First-principles data

With r2SCAN+U, we obtain for Ag<sub>2</sub>CrO<sub>2</sub> (space group P-3m1) a stiffness coefficient c<sub>11</sub> of 230 GPa, a stiffness coefficient c<sub>12</sub> of 83.1 GPa, a stiffness coefficient c<sub>13</sub> of 81.7 GPa, a stiffness coefficient c<sub>33</sub> of 314 GPa, a stiffness coefficient c<sub>44</sub> of 14.2 GPa and a stiffness coefficient c<sub>14</sub> of -3.7 GPa.